According to r²SCAN, a Ta₂Ru(001) slab in I4/mmm, no. 139 has a DFT-r2SCAN adsorption energy of atomic hydrogen of -0.595 eV.
According to r²SCAN, a Mg₂B(0001) slab in P3̄m1, no. 164 (slab: large) has a DFT-r2SCAN adsorption energy of atomic hydrogen of -0.25 eV.